{"compound": "CaGaN", "space_group": "P4/nmm", "method": "PET-OMAD-S (machine-learned potential)", "lowest optical phonon frequency at Γ (imaginary shown as negative) [1/cm]": 91.35, "mean coefficient of linear thermal expansion at room temperature [ppm/K]": 16.96, "linear thermal expansivity normal to the c-axis at room temperature [ppm/K]": -0.003, "linear thermal expansion coefficient parallel to the c axis at room temperature [ppm/K]": 50.88, "overall Grueneisen parameter (T = 300 K)": 1.835, "C_p(300 K) [J/(mol K)]": 66.33}
{"compound": "CoSn2O5", "space_group": "Cmcm, no. 63", "method": "r²SCAN+U", "vibrational entropy at 50 K [J/(mol K)]": 8.8, "vibrational entropy at 100 K [J/(mol K)]": 36.8, "vibrational entropy at 200 K [J/(mol K)]": 100.8, "vibrational entropy at 298 K [J/(mol K)]": 156.0, "vibrational entropy at 600 K [J/(mol K)]": 275.2, "vibrational entropy at 1000 K [J/(mol K)]": 372.0}
{"compound": "fluorcaphite (SrCa4(PO4)3F)", "method": "DFT-r2SCAN", "C_V,m at 50 K [J/(mol K)]": 57, "C_V,m at 100 K [J/(mol K)]": 166, "C_V,m at 200 K [J/(mol K)]": 298, "C_V,m at 298 K [J/(mol K)]": 368, "C_V,m at 600 K [J/(mol K)]": 464, "C_V,m at 1000 K [J/(mol K)]": 500}
{"compound": "BaRhCuSb2", "space_group": "P4/nmm, no. 129", "method": "DFT-r2SCAN", "convex hull distance ΔE_hull [meV per atom]": 93, "crystal binding energy relative to isolated atoms [eV/atom]": 3.91, "electronic DOS g(E_F) [per eV per atom]": 0.59, "bare electronic specific heat coefficient γ [mJ/(mol K²)]": 6.90, "ρ_calc [g/cm³]": 7.72, "ΔE_f with SOC [eV/atom]": -0.619}
{"compound": "Cu6Au2Ge", "space_group": "P2/m, no. 10", "method": "DFT-r2SCAN", "convex hull distance ΔE_hull [meV per atom]": 92, "crystal binding energy relative to isolated atoms [eV/atom]": 3.73, "electronic DOS g(E_F) [per eV per atom]": 0.29, "bare electronic specific heat coefficient γ [mJ/(mol K²)]": 6.21, "ρ_calc [g/cm³]": 11.45, "ΔE_f with SOC [eV/atom]": 0.046}
{"compound": "NiPdSn", "space_group": "P21/m, no. 11", "method": "DFT-r2SCAN", "convex hull distance ΔE_hull [meV per atom]": 51, "crystal binding energy relative to isolated atoms [eV/atom]": 4.31, "electronic DOS g(E_F) [per eV per atom]": 0.42, "bare electronic specific heat coefficient γ [mJ/(mol K²)]": 2.94, "ρ_calc [g/cm³]": 10.06, "ΔE_f with SOC [eV/atom]": -0.299}
{"compound": "HfTiNi2Ge4", "space_group": "P4mm, no. 99", "system": "at 10 GPa", "method": "PBEsol+DMFT", "Sommerfeld coefficient γ [mJ/(mol K²)]": 12.400}
{"compound": "LiTa11Si24", "space_group": "C2, no. 5", "system": "element: Li", "method": "r²SCAN, harmonic, at constant volume", "C_v (r2SCAN, harmonic, T = 298 K) [J/(mol K)]": 781}
{"compound": "delta′-NbN", "space_group": "P63/mmc", "system": "-0.5% biaxial strain in the (11-20) plane", "method": "PBEsol+DMFT", "Sommerfeld coefficient γ [mJ/(mol K²)]": 1.042, "measured": "unstrained NbN (phase not stated): Sommerfeld coefficient = 2.6 mJ/(mol K²) (low-temperature specific heat)"}
{"compound": "Bi2NiO6", "space_group": "Pnnm, no. 58", "method": "r²SCAN+U", "C_V,m at 50 K [J/(mol K)]": 28.8, "C_V,m at 100 K [J/(mol K)]": 73.8, "C_V,m at 200 K [J/(mol K)]": 143.1, "C_V,m at 298 K [J/(mol K)]": 178.2, "C_V,m at 600 K [J/(mol K)]": 210.6, "C_V,m at 1000 K [J/(mol K)]": 219.6}
{"compound": "BaAlSn", "space_group": "Pnma, no. 62", "method": "DFT-r2SCAN", "convex hull distance ΔE_hull [meV per atom]": 64, "crystal binding energy relative to isolated atoms [eV/atom]": 3.48, "electronic DOS g(E_F) [per eV per atom]": 0.25, "bare electronic specific heat coefficient γ [mJ/(mol K²)]": 1.77, "ρ_calc [g/cm³]": 4.89, "ΔE_f with SOC [eV/atom]": -0.514}
{"compound": "Ca4RhPt", "space_group": "C2/c, no. 15", "method": "DFT-r2SCAN", "convex hull distance ΔE_hull [meV per atom]": 0.0, "crystal binding energy relative to isolated atoms [eV/atom]": 3.83, "electronic DOS g(E_F) [per eV per atom]": 0.45, "bare electronic specific heat coefficient γ [mJ/(mol K²)]": 6.36, "ρ_calc [g/cm³]": 4.72, "ΔE_f with SOC [eV/atom]": -0.571}